Computed values

[r2SCAN+U] Sr2NiIrO6 [P1]: single-crystal elastic constant C44 = 70.1 GPa, single-crystal elastic constant C55 = 14.6 GPa, single-crystal elastic constant C66 = 21.8 GPa, single-crystal elastic constant C14 = -5.3 GPa, single-crystal elastic constant C15 = 1.0 GPa, single-crystal elastic constant C16 = -2.1 GPa
[DFT-r2SCAN] La8GaAl2 [C2/m]: single-crystal elastic constant C44 = 27.9 GPa, single-crystal elastic constant C55 = 7.9 GPa, single-crystal elastic constant C66 = 17.6 GPa, single-crystal elastic constant C15 = -2.1 GPa, single-crystal elastic constant C25 = 0.5 GPa, single-crystal elastic constant C35 = 3.8 GPa
[DFT-r2SCAN] BaAgB3S6 [Cc]: single-crystal elastic constant C44 = 5.7 GPa, single-crystal elastic constant C55 = 5.8 GPa, single-crystal elastic constant C66 = 18.4 GPa, single-crystal elastic constant C15 = 7.4 GPa, single-crystal elastic constant C25 = 1.7 GPa, single-crystal elastic constant C35 = -0.4 GPa
[DFT-r2SCAN] YAu4In [Cmmm]: single-crystal elastic constant C44 = 25.2 GPa, single-crystal elastic constant C55 = 12.0 GPa, single-crystal elastic constant C66 = 29.5 GPa
[r2SCAN+rVV10] C13H8BrClFNO [P-1]: single-crystal elastic constant C11 = 17.9 GPa, single-crystal elastic constant C12 = 5.7 GPa, single-crystal elastic constant C13 = 13.1 GPa, single-crystal elastic constant C22 = 26.6 GPa, single-crystal elastic constant C23 = 6.0 GPa, single-crystal elastic constant C33 = 17.7 GPa
[DFT-r2SCAN] Sr2Cu2ZrS5 [C2/m]: single-crystal elastic constant C11 = 97.7 GPa, single-crystal elastic constant C12 = 39.6 GPa, single-crystal elastic constant C13 = 47.7 GPa, single-crystal elastic constant C22 = 145 GPa, single-crystal elastic constant C23 = 30.2 GPa, single-crystal elastic constant C33 = 91.9 GPa
[DFT-r2SCAN] SnGe(PO4)2 [C2/m]: single-crystal elastic constant C46 = -12.5 GPa
[DFT-r2SCAN] AgCuO2 [C2/m]: single-crystal elastic constant C46 = -5.2 GPa
[r2SCAN+rVV10] Au2TeS [Cm]: single-crystal elastic constant C11 = 35.8 GPa, single-crystal elastic constant C12 = 17.0 GPa, single-crystal elastic constant C13 = 25.2 GPa, single-crystal elastic constant C22 = 107 GPa, single-crystal elastic constant C23 = 32.2 GPa, single-crystal elastic constant C33 = 47.4 GPa
[DFT-r2SCAN] Tl2U3O8(IO3)4 [P-1]: single-crystal elastic constant C44 = 15.7 GPa, single-crystal elastic constant C55 = 18.4 GPa, single-crystal elastic constant C66 = 14.2 GPa, single-crystal elastic constant C14 = -3.1 GPa, single-crystal elastic constant C15 = -5.5 GPa, single-crystal elastic constant C16 = 5.8 GPa
[DFT-r2SCAN] Na2Pd(NO3)4 [P21/c]: single-crystal elastic constant C46 = 1.5 GPa
[r2SCAN+U] Sr4ZnFe3O12 [Im-3m]: single-crystal elastic constant C11 = 244 GPa, single-crystal elastic constant C12 = 95.7 GPa, single-crystal elastic constant C44 = 94.0 GPa